First-principles data

compound; space group; system; observed; functional; remark; formation energy [eV per atom]
Au6 Ga2 Sb1; C2/m, No. 12; -; -; r2SCAN; -; -0.04
Li2 S2 Si1 Te2 Zn1; C2, No. 5; -; -; rSCAN; doubtful: it includes the strain energy of another functional's geometry; -0.86
Be1 Cu2 Hg1 O5; P1, No. 1; -; -; r2SCAN+rVV10; -; -1.07
SrMgO2; P3121; -; -; PBEsol; -; -2.66
Mo5 Nb1; Cmmm, No. 65; -; -; PET-OMat-S (machine-learned potential); -; -0.05
Ir2 Mg1 Sn2; P-3m1, No. 164; -; -; MS0; -; -0.33
Co3 Ge2 Zn1; P6/mmm, No. 191; -; -; r2SCAN+rVV10; doubtful: it includes the strain energy of another functional's geometry; -0.05
Al1 Ga2 In2 P5; R3m, No. 160; -; -; PET-MAD-S 1.6 (machine-learned potential); -; -0.47
Ga1 Mo1 Rh6; P4/mmm, No. 123; -; -; LDA; doubtful: it includes the strain energy of another functional's geometry; -0.31
Ga8 Mo2 W1; C2/m, No. 12; -; -; r2SCAN; -; -0.07
Al1 Co1 Fe1 Ga1 Ir2 Mn2; P-4m2, No. 115; 2 + 2 superlattice; -; r2SCAN+rVV10; doubtful: it includes the strain energy of another functional's geometry; -0.42
CoBr2·6H2O; C2/m; -; formation enthalpy = -485.1 kcal/mol for CoBr2(H2O)6, or -1.002 eV/atom (298 K); r2SCAN+U+rVV10; -; -1.05
thallium thiogallate; I4/mcm, No. 140; -; -; PBEsol+D3; doubtful: it includes the strain energy of another functional's geometry; -0.63
CaZnW2O8; I-4; -; -; vdW-DF-cx; -; -2.52
Cu1 Pt2 Rh3; C2/m, No. 12; -; -; r2SCAN; -; -0.02
chalcopyrite magnesium silicon arsenide; -; -; -; r2SCAN; -; -0.43